First-principles data

formula & space group & theory & result \\
\hline
CoO & P42/mnm & r2SCAN+U & unit cell volume (Z = 4) 100.2 Å³ \\
monoclinic Mo$_2$ReMnNb$_8$ & No. 12 & DFT (PBEsol) & cell volume V 389.6 Å³; number of formula units Z 2 \\
Rb2AsI5 & I4mm & MACE-MPA-0 (machine-learned potential) & cell volume 785.3 Å³; number of atoms in the cell 16; volume per atom 49.08 Å³ \\
monoclinic Ni$_2$Co$_2$GeSi$_3$ & No. 6 & PET-OMat-S (machine-learned potential) & cell volume V (8 atoms) 98.41 Å³ \\
trigonal AlBP$_2$ & No. 156 & rSCAN & unit-cell volume (Z = 1) 63.80 Å³ \\
rhombohedral Ag$_3$KS$_2$ & No. 166 & DFT (r2SCAN) & conventional cell volume (hexagonal axes) 425.7 Å³; number of atoms in the cell 18; volume per atom 23.65 Å³ \\
monoclinic HfFeMnN$_3$ & No. 8 & DFT (r2SCAN) & volume of the conventional unit cell 284.9 Å³; number of formula units Z 4 \\
orthorhombic TaTiSi$_4$ & No. 22 & DFT (PBE) & unit cell volume 347.5 Å³; number of formula units Z 4 \\
orthorhombic LiSi$_3$B$_6$ & No. 64 & DFT (r2SCAN) & conventional cell volume 883.2 Å³; number of formula units Z 8 \\
trigonal In$_2$Sn$_2$STe$_4$ & No. 164 & SCAN+rVV10 & unit cell volume (9 atoms) 269.9 Å³ \\
Hf3Zr3GaBi2 & P-62m & DFT (r2SCAN) & conventional cell volume (9 atoms) 202.0 Å³ \\
orthorhombic CuLaSrSe$_3$ & No. 63 & r2SCAN+rVV10 & unit cell volume (Z = 4) 625.9 Å³; volume per atom 26.08 Å³ \\
tetragonal GaCo$_2$ThGe & No. 129 & DFT (r2SCAN) & cell volume 165.1 Å³; number of formula units Z 2 \\
rhombohedral TaH$_2$ (tantalum dihydride) & No. 160 & DFT (r2SCAN) & volume of the conventional unit cell (hexagonal axes) 207.1 Å³; number of formula units Z 9 \\
Pb7NiAl16Se16S16 & P2 & HSEsol & unit-cell volume (56 atoms) 1326 Å³; volume per atom 23.68 Å³ \\
orthorhombic Mn$_2$La$_3$Ge$_7$ & No. 65 & DFT (r2SCAN) & unit cell volume 513.8 Å³; number of atoms in the cell 24 \\
monoclinic RuPdO$_4$ & No. 14 & DFT (r2SCAN) & unit cell volume 127.2 Å³; number of formula units Z 2; volume per atom 10.60 Å³ \\
Co2SiP & P21/m & DFT (r2SCAN) & cell volume (Z = 2) 90.88 Å³; volume per atom 11.36 Å³ \\
orthorhombic MnTi$_3$ & No. 71 & r2SCAN+rVV10 & conventional cell volume (Z = 2) 120.2 Å³; volume per atom 15.02 Å³ \\
tetragonal Nb$_4$Ta$_3$ & No. 139 & MACE-MPA-0 (machine-learned potential) & cell volume V 256.0 Å³; number of formula units Z 2 \\
tetragonal Pd$_2$NbTi & No. 123 & DFT (PBEsol) & unit-cell volume 61.34 Å³; number of formula units Z 1 \\
Mg4InPSe4 & Pmn21 & r2SCAN+rVV10 & unit cell volume 2074 Å³; number of formula units Z 8 \\
tetragonal MnCs$_3$F$_6$ & No. 139 & r2SCAN+U & unit cell volume 424.8 Å³; number of atoms in the cell 20 \\
A-site-ordered perovskite ThMn$_4$Cu$_3$O$_{12}$ & - & r2SCAN+U & unit-cell volume 399.2 Å³; number of formula units Z 2 \\